## ZnPdP (space group F-43m)
HSE12s results
unit-cell volume: 189.9 Å³
number of formula units Z: 4

## Cu2PuBr6 (space group P21/c)
r2SCAN+rVV10 results
volume of the conventional unit cell: 506.0 Å³
number of atoms in the cell: 18

## TaN (space group I41md)
GGA-PBEsol results
unit cell volume: 85.05 Å³
number of atoms in the cell: 8
volume per atom: 10.63 Å³

## Hf2TiCN2 (space group I4/mmm)
PET-OMat-S (machine-learned potential) results
volume of the unit cell (Z = 2): 136.0 Å³

## CuAu(CN)2 (space group P6/mmm)
GGA-PBEsol results
unit cell volume (Z = 1): 95.22 Å³

## SrBrI (space group P4/nmm)
PET-OMat-S (machine-learned potential) results
volume of the unit cell (Z = 2): 215.4 Å³

## TiZr4In (space group P2/m)
GGA-PBEsol results
cell volume V: 125.9 Å³
number of formula units Z: 1

## Ta2Pd3Pt3 (space group Pmmm)
HSE results
conventional cell volume: 122.2 Å³
number of formula units Z: 1
volume per atom: 15.27 Å³

## PtTl4 (space group Im-3m)
GGA-PBEsol results
unit cell volume: 280.8 Å³
number of atoms in the cell: 10

## TaV2Au2C2 (space group P63/mmc)
r²SCAN results
volume of the unit cell: 182.3 Å³
number of atoms in the cell: 14

## rhombohedral KIO3
rSCAN results
unit cell volume (hexagonal axes, 15 atoms): 262.1 Å³

## La24Ti11SnO60 (space group Pm)
r²SCAN results
unit cell volume (Z = 1): 1495 Å³

## InGa2Al3N6 (space group P1)
DFT-LDA results
unit cell volume (Z = 1): 135.4 Å³

## Cs5Bi3Br10F4 (space group Fm-3m)
HSEsol results
volume of the unit cell (264 atoms): 9602 Å³

## pyrite CuS2
r²SCAN results
cell volume V (Z = 4): 193.6 Å³
volume per atom: 16.13 Å³

## RuAl2 (space group I4/mmm)
GGA-PBEsol results
volume of the conventional unit cell: 82.42 Å³
number of atoms in the cell: 6

## Li2Mn7Bi8 (space group P-3m1)
r2SCAN+rVV10 results
unit cell volume: 387.4 Å³
number of atoms in the cell: 17
volume per atom: 22.79 Å³

## BaGdMo2O6 (space group P-1)
r2SCAN+U results
unit-cell volume: 264.8 Å³
number of atoms in the cell: 20
volume per atom: 13.24 Å³

## LiO (space group Immm)
GGA-PBEsol results
unit-cell volume (8 atoms): 67.83 Å³
volume per atom: 8.479 Å³

## Hf2ZrCrN4 (space group Pmmm)
GGA-PBEsol results
cell volume (Z = 1): 87.24 Å³

## CaLa2Ga3 (space group P4/mmm)
BLYP results
conventional cell volume (Z = 1): 167.0 Å³
volume per atom: 27.83 Å³

## LaRh3B2 (space group P6/mmm)
r²SCAN results
cell volume: 81.78 Å³
number of atoms in the cell: 6

## In4AsN3 (space group Pm-3m)
r²SCAN results
volume of the conventional unit cell (8 atoms): 123.4 Å³

## Ni7Zn2Ga3 (space group Fmmm)
r²SCAN results
unit cell volume: 552.0 Å³
number of atoms in the cell: 48
volume per atom: 11.50 Å³